First-principles data

We ran HSE06 (on a learned potential's structures, which DFT didn't relax again where its forces were small, with any size correction from that potential's own relaxations, and in HSE06's lattice) on GaCdBO$_{4}$ (space group Pnma) (ion: Cu, by: interstitial, directions: 1) (remark: here with no correction for the supercell's size) and found that its HSE06 migration barrier of interstitial Cu along the lowest-energy path is 0.371 eV.